{"formula": "monolayer PtSe₂ supported on 1T-TaSe₂", "xc": "r2SCAN+rVV10 with HSE06 band edges", "remark": "this method failed a lab check: a barrier's change between two contacts, against spectra", "electron injection barrier [eV]": 0.902, "hole injection barrier [eV]": 0.84}
{"formula": "cubic LiCu₂Si", "sg": "Fm-3m, no. 225", "case": "Ag dopant on a Cu site (Ag(Cu)), 1 of 16 replaced", "xc": "r2SCAN+rVV10", "substitution energy E_sub [eV]": 0.62}
{"formula": "Zr3Ni4Sb4", "sg": "I-42m", "xc": "r2SCAN+DMFT at 600 K with a fixed double counting", "smaller of the magnetic-ion shares of the valence and conduction band edge states in DMFT, taken as 0 when no gap exists or a wide band sets it [%]": 0.00}
{"formula": "rhombohedral Ba₂CaSbO₆", "sg": "R-3, no. 148", "xc": "r2SCAN", "average spin moment per O atom including induced moments [μB]": 0.17}
{"formula": "trigonal BaCa₂MgSi₂O₈", "sg": "P-3, no. 147", "case": "K dopant on a Ba site (K(Ba))", "xc": "r2SCAN with HSE06 band edges", "remark": "further charges may be stable", "zero-phonon line energy E_ZPL for capture of an electron by the defect with charge 0 [eV]": 5.51, "reorganization energy for electron capture by the q = 0 defect [eV]": 1.60, "mean phonon energy ħω for electron capture at q = 0 [meV]": 65, "lower limit of the Huang-Rhys parameter for electron capture at q = 0": 24.6, "classical electron capture barrier ΔEb (initial charge 0) [eV]": 2.40, "peak emission energy Eem for electron capture at charge 0 (if radiative) [eV]": 3.91}
{"formula": "CuCdAlTe3", "sg": "Cm", "xc": "r2SCAN+rVV10", "hull distance [meV/atom]": 16, "E_coh [eV atom⁻¹]": 3.21, "mass density [g/cm3]": 5.52, "formation energy per atom including spin-orbit coupling [eV atom⁻¹]": -0.412}
{"formula": "La2S3", "sg": "Fddd", "xc": "PBEsol", "lowest optical phonon frequency at Γ (imaginary shown as negative) [cm-1]": 28.79, "mean high-frequency relative permittivity": 5.578, "direction-averaged n(0)": 2.362, "lab value": "La2S3 (γ, Th3P4-defect structure, I-43d): electronic permittivity 7, refractive index 2.8 (at 550 nm)"}
{"formula": "BaSn", "sg": "Cmcm", "xc": "HSE06 with spin–orbit coupling", "conductivity-to-relaxation-time ratio (undoped, a direction, 300 K) [×10¹⁸ per Ω m s]": 61, "conductivity-to-relaxation-time ratio (undoped, a direction, 600 K) [×10¹⁸ per Ω m s]": 61, "conductivity-to-relaxation-time ratio (undoped, a direction, 900 K) [×10¹⁸ per Ω m s]": 64, "b-axis electrical conductivity per relaxation time σ/τ of the undoped material at room temperature [×10¹⁸ per Ω m s]": 14, "b-axis electrical conductivity per relaxation time σ/τ of the undoped material at 600 K [×10¹⁸ per Ω m s]": 15, "b-axis electrical conductivity per relaxation time σ/τ of the undoped material at 900 K [×10¹⁸ per Ω m s]": 17}
{"formula": "rhombohedral PrThCo₄", "sg": "R3m, no. 160", "xc": "r2SCAN", "cell volume per atom [Å³/atom]": 16.5}
{"formula": "crystalline AlCr on an a-Al₂O₃ substrate, with 7 O/nm² at the interface", "xc": "r2SCAN with HSE06 band edges", "remark": "a learned potential made the glass; doubtful", "hole injection barrier [eV]": 4.756}
{"formula": "Al₃BC₃", "sg": "R-3m, no. 166", "case": "randomly substituted solid solution", "xc": "HSE06", "remark": "The cell didn't keep the structure that is given, since its atoms lie 0.30 Å (rms) from their sites, so its values are those of a distorted form", "computed band-gap energy (incl. SOC) [eV]": 1.99}
{"formula": "tetragonal Y₂NiRu", "sg": "P4/mmm, no. 123", "case": "(001) surface plane, top layer half a layer of Ni, then Y", "xc": "r2SCAN", "work function φ [eV]": 3.75}